Calculated properties

According to rigid-ion Morse (force field), Ba3NiO4 [R-3c] has a unit cell volume (hexagonal axes, Z = 6) of 909.3 Å³. At the WC level, YNiIn [P-62m] shows a unit cell volume (9 atoms) of 173.8 Å³ and a volume per atom of 19.32 Å³. At the PBEsol level, Rh2Si [Pnma] shows a unit cell volume of 155.5 Å³, a number of atoms in the cell of 12 and a volume per atom of 12.96 Å³. At the PBEsol+D3(BJ) level, Zn3S2Te [P6_3mc] shows a cell volume V (12 atoms) of 262.6 Å³ and a volume per atom of 21.88 Å³. At the LDA level, As5P3 [P1] (remark: doubtful: it relaxed to a cell whose proportions differ from the given one's by over 8%) shows a unit cell volume of 158.2 Å³, a number of atoms in the cell of 8 and a volume per atom of 19.77 Å³. According to PBE+U, Ni4W3MoO16 [C2] has a volume of the unit cell of 535.2 Å³, a number of atoms in the cell of 48 and a volume per atom of 11.15 Å³. At the PBE level, V3CrPt2Ni10 [Pmm2] shows a unit cell volume (Z = 1) of 189.1 Å³. At the r2SCAN level, GeSeS [P2_1/c] shows a volume of the unit cell of 1391 Å³ and a number of formula units Z of 16. At the PBE level, MgOs3B4 [Cmcm] shows a unit-cell volume of 340.5 Å³ and a number of atoms in the cell of 32. At the PBEsol level, Pb5CdSe3S3 [P4/mmm] shows a unit cell volume (Z = 1) of 314.4 Å³ and a volume per atom of 26.20 Å³. According to r2SCAN+D3(BJ)-ATM, BaHSCl [P6_3mc] has a unit cell volume (Z = 2) of 204.2 Å³. According to MACE-MPA-0 (machine-learned potential), Ti5Al6 [Cmmm] has a cell volume of 353.8 Å³, a number of formula units Z of 2 and a volume per atom of 16.08 Å³. According to TM, LaAg2Al2 [I4/mmm] has a volume of the unit cell (Z = 2) of 209.7 Å³ and a volume per atom of 20.97 Å³. According to optB88-vdW, fluorite-type SrCl2 has a volume of the conventional unit cell (12 atoms) of 341.5 Å³ and a volume per atom of 28.46 Å³. At the MACE-MPA-0 (machine-learned potential) level, TaTi2C2Si [P3m1] shows a cell volume of 147.3 Å³ and a number of formula units Z of 2. At the r2SCAN level, Li6Ni9CoO20 [C2/m] shows a cell volume of 664.6 Å³ and a number of formula units Z of 2.